{"formula": "amorphous Si67Zr17Al9Ca7 oxynitride with 28% N", "xc": "r2SCAN+rVV10", "remark": "a learned potential made the glass", "mean Born effective charge of aluminum [e]": 2.77, "mean Born effective charge of calcium [e]": 2.50, "mean Born effective charge of nitrogen [e]": -2.32, "mean Born effective charge of oxygen [e]": -1.95, "mean Born effective charge of silicon [e]": 3.30, "mean Born effective charge of zirconium [e]": 4.49}
{"formula": "Hf–Zr–Y–O–N glass (15.6 at.% Hf, 12.4 at.% Zr, 7.4 at.% Y, 59.4 at.% O and 5.2 at.% N)", "xc": "r2SCAN+rVV10", "remark": "a learned potential made the glass", "mean Born effective charge of hafnium [e]": 4.95, "mean Born effective charge of nitrogen [e]": -3.14, "mean Born effective charge of oxygen [e]": -2.55, "mean Born effective charge of yttrium [e]": 3.98, "mean Born effective charge of zirconium [e]": 4.93}
{"formula": "Zn–In–Mg–O glass (23.6 at.% Zn, 15.2 at.% In, 7.4 at.% Mg and 53.8 at.% O)", "xc": "r2SCAN+rVV10", "remark": "a learned potential made the glass", "mean Born effective charge of indium [e]": 3.12, "mean Born effective charge of magnesium [e]": 2.01, "mean Born effective charge of oxygen [e]": -2.07, "mean Born effective charge of zinc [e]": 2.06}
{"formula": "Zn–Sn–O glass (24 at.% Zn, 17.4 at.% Sn and 58.7 at.% O)", "xc": "r2SCAN+rVV10", "remark": "a learned potential made the glass", "mean Born effective charge of oxygen [e]": -2.07, "mean Born effective charge of tin [e]": 3.99, "mean Born effective charge of zinc [e]": 2.19}
{"formula": "Ga–Ta–Hf–O glass (13.1 at.% Ga, 11.1 at.% Ta, 9.4 at.% Hf and 66.3 at.% O)", "xc": "r2SCAN+rVV10", "remark": "a learned potential made the glass", "mean Born effective charge of gallium [e]": 3.16, "mean Born effective charge of hafnium [e]": 4.97, "mean Born effective charge of oxygen [e]": -2.28, "mean Born effective charge of tantalum [e]": 5.71}
{"formula": "AsS glass (atomic ratio As:S = 15:85)", "xc": "r2SCAN+rVV10", "remark": "a learned potential made the glass", "mean Born effective charge of arsenic [e]": 1.49, "mean Born effective charge of sulfur [e]": -0.27}
{"formula": "Ta–Al–Ti–O glass (12.6 at.% Ta, 12 at.% Al, 8.6 at.% Ti and 66.8 at.% O)", "xc": "r2SCAN+rVV10", "remark": "a learned potential made the glass", "mean Born effective charge of aluminum [e]": 3.17, "mean Born effective charge of oxygen [e]": -2.27, "mean Born effective charge of tantalum [e]": 5.78, "mean Born effective charge of titanium [e]": 4.67}
{"formula": "Si2Te5S3 glass", "xc": "r2SCAN+rVV10", "remark": "a learned potential made the glass", "mean Born effective charge of sulfur [e]": -1.53, "mean Born effective charge of silicon [e]": 2.53, "mean Born effective charge of tellurium [e]": -0.09}
{"formula": "amorphous Si52Mg37Al11 oxide", "xc": "r2SCAN+rVV10", "remark": "a learned potential made the glass", "mean Born effective charge of aluminum [e]": 2.68, "mean Born effective charge of magnesium [e]": 2.03, "mean Born effective charge of oxygen [e]": -1.68, "mean Born effective charge of silicon [e]": 3.08}
{"formula": "Si–Ba–B–O glass (19.9 at.% Si, 11.5 at.% Ba, 6.9 at.% B and 61.7 at.% O)", "xc": "r2SCAN+rVV10", "remark": "a learned potential made the glass", "mean Born effective charge of boron [e]": 2.12, "mean Born effective charge of barium [e]": 2.60, "mean Born effective charge of oxygen [e]": -1.73, "mean Born effective charge of silicon [e]": 3.12}
{"formula": "Al–La–Y–O glass (25.6 at.% Al, 7.2 at.% La, 7.2 at.% Y and 60 at.% O)", "xc": "r2SCAN+rVV10", "remark": "a learned potential made the glass", "mean Born effective charge of aluminum [e]": 2.71, "mean Born effective charge of lanthanum [e]": 3.96, "mean Born effective charge of oxygen [e]": -2.07, "mean Born effective charge of yttrium [e]": 3.65}
{"formula": "GeSiS glass (atomic ratio Ge:Si:S = 32:33:35)", "xc": "r2SCAN+rVV10", "remark": "a learned potential made the glass", "mean Born effective charge of germanium [e]": 0.53, "mean Born effective charge of sulfur [e]": -1.79, "mean Born effective charge of silicon [e]": 1.38}